Crystal & Symmetry & Case & Theory & Electric quadrupole splitting at the gold nucleus [mm/s] \\
\hline
ScMgAuIn & F-43m & 197Au Mössbauer spectrum & r2SCAN & 0.00 \\